According to DFT-PBE, Ni₃CdN in Pm3̄m has a density of states within about 0.2 eV of the Fermi energy of 0.634 states/eV per atom.
At the DFT-PBE level, Ga₂NP in R3m shows a density of states within about 0.2 eV of the Fermi energy of 0.084 states/eV per atom.
At the DFT-PBE level, TiHfCN in P4/mmm shows a density of states within about 0.2 eV of the Fermi energy of 0.290 states/eV per atom and a Fermi-surface average of vF of 6.734 10⁵ m/s.
At the DFT-PBEsol level, cubic ReO₃ in Pm3̄m (-1.2% biaxial strain in the (001) plane) (remark: doubtful) shows a density of states within about 0.2 eV of the Fermi energy of 0.209 states/eV per atom.
At the PBE+D3(BJ) level, a sheet of HfZrSe6 in Pm (2 layers) (remark: doubtful) shows a density of states within about 0.2 eV of the Fermi energy of 0.127 states/eV per atom.
According to LAK, CsCl-type YZn has a density of states within about 0.2 eV of the Fermi energy of 0.802 states/eV per atom and a Fermi-surface average of vF of 4.428 10⁵ m/s.
At the DFT-PBEsol level, TiNbRu₄Al₂ in R3̄m shows a density of states within about 0.2 eV of the Fermi energy of 0.547 states/eV per atom, a G_VRH of 109.8 GPa, an isotropic Young's modulus in the Voigt–Reuss–Hill (VRH) scheme of 285.6 GPa, a C11 of 384.3 GPa, a C12 of 165.4 GPa and a C13 of 164.2 GPa.
At the rev-vdW-DF2 level, Mg₂ZnSi₂ in P2/c (remark: doubtful) shows a density of states within about 0.2 eV of the Fermi energy of 0.195 states/eV per atom.
According to DFT-PBEsol, D022 TaAl3 in I4/mmm has a density of states within about 0.2 eV of the Fermi energy of 0.149 states/eV per atom, a ħω_p (directional average) of 1.972 eV, a Drude ħω_p (ab-plane component) of 1.929 eV, a ρ0λ averaged over transport directions of 49.87 10⁻¹⁶ Ω m², a resistivity–mean free path product in the basal plane of 55.87 10⁻¹⁶ Ω m² and a c-axis resistivity scaling figure of merit (ρ0λ) of 41.05 10⁻¹⁶ Ω m².
At the DFT (LDA) level, TiNbC₂ in R3̄m (on the lattice of TiCrC2) shows a density of states within about 0.2 eV of the Fermi energy of 0.279 states/eV per atom and a Fermi-surface average of vF of 6.708 10⁵ m/s.
At the DFT-PBEsol level, ordered Ti₀.₂₅Zr₀.₇₅N in P4/mmm shows a density of states within about 0.2 eV of the Fermi energy of 0.358 states/eV per atom.
According to DFT-r2SCAN, C15 HfZn₂ in Fd3̄m has a density of states within about 0.2 eV of the Fermi energy of 1.051 states/eV per atom.
According to DFT-PBE, WSi3C4 in P3m1 has a density of states within about 0.2 eV of the Fermi energy of 0.226 states/eV per atom.
At the DFT-PBEsol level, ScAuGe in P6₃mc (-0.5% biaxial strain in the (0001) plane) (remark: doubtful) shows a density of states within about 0.2 eV of the Fermi energy of 0.182 states/eV per atom.
At the DFT-PBE level, LiPt2 in Fd-3m shows a density of states within about 0.2 eV of the Fermi energy of 0.387 states/eV per atom.
At the DFT-PBE level, diamond cubic Sn (+3% biaxial strain in the (001) plane) shows a density of states within about 0.2 eV of the Fermi energy of 0.123 states/eV per atom, a strain energy of 10.34 meV atom⁻¹ and a ⟨σ∥⟩ (tension positive) of 1.444 GPa.
At the AM05 level, Pt₂CuAl in I4̄m2 shows a density of states within about 0.2 eV of the Fermi energy of 0.373 states/eV per atom.
According to vdW-DF-cx, TiNbSi in P3m1 has a density of states within about 0.2 eV of the Fermi energy of 0.746 states/eV per atom and a Fermi-surface average of vF of 3.766 10⁵ m/s.
According to DFT (LDA), L12 Pt3In in Pm-3m (-1.5% biaxial strain in the (001) plane) has a density of states within about 0.2 eV of the Fermi energy of 0.705 states/eV per atom, a Fermi-surface average of vF of 4.097 10⁵ m/s, a strain energy of 6.381 meV atom⁻¹ and a ⟨σ∥⟩ (tension positive) of -4.363 GPa.
According to DFT-PBEsol, Ni3SnIn2 in P-6m2 has a density of states within about 0.2 eV of the Fermi energy of 0.513 states/eV per atom, a G_VRH of 58.84 GPa, an isotropic Young's modulus in the Voigt–Reuss–Hill (VRH) scheme of 152.5 GPa, a C11 of 201.3 GPa, a C12 of 102.0 GPa and a C13 of 68.89 GPa.
According to DFT-PBEsol, AgAl₃ in R3̄m (on the lattice of NiAl3) has a density of states within about 0.2 eV of the Fermi energy of 0.382 states/eV per atom.
According to DFT-PBEsol, Sc₂C in R3̄m has a density of states within about 0.2 eV of the Fermi energy of 0.823 states/eV per atom, a Fermi-surface average of vF of 1.885 10⁵ m/s, a ħω_p (directional average) of 2.327 eV, a Drude ħω_p (ab-plane component) of 2.746 eV, an intraband plasma energy for polarisation parallel to the c axis of 1.080 eV and a ρ0λ averaged over transport directions of 18.33 10⁻¹⁶ Ω m².
According to DFT-PBE, γ-TiAl has a density of states within about 0.2 eV of the Fermi energy of 0.908 states/eV per atom, a Fermi-surface average of vF of 3.679 10⁵ m/s, a ħω_p (directional average) of 4.832 eV, a Drude ħω_p (ab-plane component) of 5.001 eV, an intraband plasma energy for polarisation parallel to the c axis of 4.477 eV and a ρ0λ averaged over transport directions of 8.845 10⁻¹⁶ Ω m².
According to DFT-PBEsol, α-MoB2 in P6/mmm (at 8 GPa) has a density of states within about 0.2 eV of the Fermi energy of 0.469 states/eV per atom, a Fermi-surface average of vF of 6.757 10⁵ m/s, a ħω_p (directional average) of 8.538 eV, a Drude ħω_p (ab-plane component) of 8.148 eV, an intraband plasma energy for polarisation parallel to the c axis of 9.268 eV and a ρ0λ averaged over transport directions of 5.057 10⁻¹⁶ Ω m².